Calculated properties

Compound, Space group, Theory, Remark, Result
Al3BeZr2, "P63/mmc, No. 194", r2SCAN meta-GGA, -, unit-cell volume 199.0 Å³; number of formula units Z 2
HgGeAsBi, "R3m, No. 160", DFT (PBE), -, "unit-cell volume (hexagonal axes, 12 atoms) 380.5 Å³"
Ga2Mg3O6, "R3m, No. 160", SevenNet-l3i5 (machine-learned potential), -, "unit-cell volume (hexagonal axes, Z = 3) 378.2 Å³; volume per atom 11.46 Å³"
Ti2Rh4SiGe, Cmmm, HSE06 hybrid DFT, -, unit-cell volume 218.9 Å³; number of formula units Z 2
ordered Hf0.5Zr0.5S2, "P-4m2, No. 115", DFT (PBEsol), -, unit-cell volume 119.2 Å³; number of atoms in the cell 6
MnPt5, "P4/mmm, No. 123", HSE06 hybrid DFT, not the ground state, unit-cell volume 91.13 Å³; number of formula units Z 1
Cu2CdMgO4, "Pm, No. 6", DFT (PBEsol), -, unit-cell volume (8 atoms) 99.24 Å³
Ta2Si2CN4, "P-3m1, No. 164", DFT-LDA, -, unit-cell volume 94.05 Å³; number of atoms in the cell 9; volume per atom 10.45 Å³
Fe2AsTe, P63/mmc, DFT (PBEsol), -, unit-cell volume 119.7 Å³; number of formula units Z 2
Ni2Sb2Se5, "P-3m1, No. 164", r2SCAN+rVV10, -, unit-cell volume (9 atoms) 197.6 Å³; volume per atom 21.96 Å³
NiPtCoFe, "Pmm2, No. 25", DFT (PBEsol), -, unit-cell volume (Z = 1) 47.75 Å³; volume per atom 11.94 Å³
IrOsCaSi2, "I-4m2, No. 119", r2SCAN meta-GGA, -, unit-cell volume 168.5 Å³; number of atoms in the cell 10
Co3MnLa2Ge4, "C222, No. 21", HSEsol, doubtful, unit-cell volume (20 atoms) 368.7 Å³
Fe5V12B2, "P4/mbm, No. 127", r2SCAN meta-GGA, -, unit-cell volume 911.2 Å³; number of formula units Z 4
Ga4InN3As2, "R3m, No. 160", DFT (PBEsol), -, unit-cell volume (hexagonal axes) 490.5 Å³; number of atoms in the cell 30; volume per atom 16.35 Å³
face-centered cubic aluminum, -, AM05, -, unit-cell volume (4 atoms) 64.32 Å³; volume per atom 16.08 Å³
B2 rhodium aluminide, "Pm-3m, No. 221", DFT-LDA, -, unit-cell volume 25.69 Å³; number of atoms in the cell 2
CrMnTe2, P4/mmm, SevenNet-l3i5 (machine-learned potential), -, unit-cell volume (Z = 1) 94.46 Å³
Au2HfIn, Fm-3m, r2SCAN meta-GGA, -, unit-cell volume 305.6 Å³; number of formula units Z 4
CdHg3Zn4Te8, P3m1, PET-OMat-S+D3(BJ) (machine-learned potential), -, unit-cell volume 504.7 Å³; number of formula units Z 1; volume per atom 31.54 Å³
CoW4Ta5, "P4/mmm, No. 123", HSE06 hybrid DFT, -, unit-cell volume (Z = 1) 162.6 Å³
carbon dioxide, "C2, No. 5", r2SCAN meta-GGA, -, unit-cell volume (Z = 8) 218.9 Å³; volume per atom 9.119 Å³
GaNi2Ca, "P63/mmc, No. 194", r2SCAN+rVV10, -, unit-cell volume (Z = 2) 140.1 Å³
MoLaN3, "P4mm, No. 99", PET-OMat-S (machine-learned potential), -, unit-cell volume (5 atoms) 69.68 Å³
Ga2InP3, "P3m1, No. 156", DFT (PBEsol), -, unit-cell volume 130.8 Å³; number of atoms in the cell 6
AlAg4, "Immm, No. 71", r2SCAN meta-GGA, -, unit-cell volume (Z = 2) 168.1 Å³
Ta4Zr4N11, "P-1, No. 2", r2SCAN meta-GGA, -, unit-cell volume (Z = 1) 263.9 Å³
KYSiS4, P21, r2SCAN meta-GGA, -, unit-cell volume (14 atoms) 347.8 Å³
Au3Yb7, "P63mc, No. 186", r2SCAN meta-GGA, -, unit-cell volume (Z = 2) 568.6 Å³
ScBr2Cl, "Pm, No. 6", DFT (PBEsol), -, unit-cell volume 249.0 Å³; number of formula units Z 2
Hf2SSe3, C2/m, PBE+D3(BJ), -, unit-cell volume 570.2 Å³; number of formula units Z 4; volume per atom 23.76 Å³
AuTa, "Pmmn, No. 59", DFT-LDA, -, unit-cell volume 67.73 Å³; number of atoms in the cell 4